Computed values

Q: What does HISS give for a slab cut parallel to the (100) plane of Ag3Au4Pd (film thickness ca. 10 Å, Miller indices {110} in the underlying tetragonal lattice, Li substitution at the outermost Ag positions)?
A: The average DOS within approximately ±0.2 eV of the Fermi level is 0.226 states/eV per atom.

Q: What does r2SCAN+rVV10 give for Pu2NpLi3Te6 (C2/m, no. 12)?
A: The cohesive energy of the solid is 4.00 eV/atom, the density is 7.03 g/cm3 and the formation energy E_f calculated with spin–orbit coupling (SOC) is -1.278 eV/atom.